Simulation summary

Q: What does LDA+U give for PbV$_2$O$_6$ (lead metavanadate) in C2/m (remark: doubtful: it relaxed to a cell whose proportions differ from the given one's by over 8%)?
A: The cell volume V (18 atoms) is 255.6 Å³.

Task: estimate the SevenNet-0 (machine-learned potential) result for Rh$_4$Ti$_2$SiGe in Cmmm.
Answer: cell volume V 228.1 Å³ and number of formula units Z 2

Q: What does DFT (PBEsol) give for CdSr$_2$PAs in Cmc2$_1$?
A: The cell volume V (20 atoms) is 543.4 Å³.

Q: What does PET-OMat-S (machine-learned potential) give for V$_2$Se$_5$ in I4/mmm?
A: The cell volume V is 495.1 Å³ and the number of atoms in the cell is 14.

Q: What does DFT (PBEsol) give for HfCoB in P-62m?
A: The cell volume V is 103.1 Å³ and the number of formula units Z is 3.

Q: What does HSE06 hybrid DFT give for ZnPdYLa in F$\bar{4}$3m?
A: The cell volume V is 387.4 Å³ and the number of atoms in the cell is 16.

Q: What does PET-OMat-S (machine-learned potential) give for GaCu$_2$Ni$_3$ in P$\bar{3}$m1?
A: The cell volume V (6 atoms) is 69.24 Å³.

Task: estimate the r2SCAN meta-GGA result for Ga$_2$Fe in Pmmm.
Answer: cell volume V (3 atoms) 46.49 Å³

Q: What does r2SCAN meta-GGA give for In$_2$Pd$_8$La in P$\bar{1}$?
A: The cell volume V (11 atoms) is 189.3 Å³ and the volume per atom is 17.21 Å³.

Q: What does r2SCAN meta-GGA give for Mo$_4$Sr$_2$SiGe$_3$C$_2$ in I4mm?
A: The cell volume V is 409.3 Å³, the number of formula units Z is 2 and the volume per atom is 17.05 Å³.

Task: estimate the HSEsol result for Ti$_8$BeCa$_7$Te$_8$O$_{48}$ in P312.
Answer: cell volume V 875.5 Å³ and number of atoms in the cell 72

Task: estimate the MACE-MPA-0 (machine-learned potential) result for Au$_3$Ag$_3$Pd$_2$Hf$_4$ in I4mm.
Answer: cell volume V (Z = 2) 438.4 Å³ and volume per atom 18.27 Å³

Task: estimate the HSE06 hybrid DFT result for InZrAg in P63/mmc.
Answer: cell volume V 123.2 Å³ and number of formula units Z 2

Task: estimate the DFT (PBEsol) result for Fe$_3$Pt in P4/mmm.
Answer: cell volume V 49.52 Å³, number of formula units Z 1 and volume per atom 12.38 Å³

Q: What does r2SCAN+rVV10 give for BeCu$_2$SiTe$_4$ in I$\bar{4}$2m?
A: The cell volume V (16 atoms) is 397.0 Å³.

Task: estimate the r2SCAN meta-GGA result for Ni4SiGe3 in Pm.
Answer: cell volume V 103.5 Å³ and number of formula units Z 1

Q: What does BEEF-vdW give for NbTi$_2$B$_2$ in P4/mbm?
A: The cell volume V (Z = 2) is 120.8 Å³ and the volume per atom is 12.08 Å³.

Task: estimate the r2SCAN+rVV10 result for TiS$_2$ (titanium disulfide) in P6$_3$/mmc.
Answer: cell volume V 126.9 Å³ and number of atoms in the cell 6

Q: What does r2SCAN+U give for Fe$_{12}$V$_5$O$_{30}$P in C2?
A: The cell volume V is 1161 Å³, the number of atoms in the cell is 96 and the volume per atom is 12.09 Å³.

Task: estimate the MACE-MPA-0 (machine-learned potential) result for ZnPd$_2$Ni in P4/mmm.
Answer: cell volume V 55.52 Å³ and number of formula units Z 1

Q: What does r2SCAN+rVV10 give for Pr$_{10}$K$_{12}$Se$_3$S$_{20}$ in P2?
A: The cell volume V is 1267 Å³ and the number of formula units Z is 1.

Q: What does r2SCAN meta-GGA give for Cd$_2$La$_5$Sr in P4/mmm?
A: The cell volume V (8 atoms) is 275.7 Å³.

Q: What does EAM (force field) give for AgPtCu2 in P2/c?
A: The cell volume V is 109.5 Å³, the number of formula units Z is 2 and the volume per atom is 13.68 Å³.

Task: estimate the DFT (PBE) result for rock-salt sodium bromide.
Answer: cell volume V (Z = 4) 221.2 Å³